First-principles data

| Compound | Symmetry | Method | Energy above hull (E<sub>hull</sub>) [meV atom⁻¹] | E<sub>coh</sub> per atom [eV/atom] | D<sub>calc</sub> [g cm⁻³] |
|---|---|---|---|---|---|
| CaCoAs | P4/nmm | r2SCAN meta-GGA | 163 | 3.92 | 5.08 |
| C20H18N2O8 | P-1 | r2SCAN+rVV10 | 225 | 5.11 | 1.57 |